Task: estimate the LDA result for Hg1 Mg2 Pt1 (space group No. 194).
Answer: volume of the unit cell 148.8 Å³ and number of atoms in the cell 8

Q: What does r²SCAN+rVV10 give for Au8 F48 Sb6 Tc1 W1 (space group No. 2)?
A: The unit cell volume (Z = 1) is 945.3 Å³.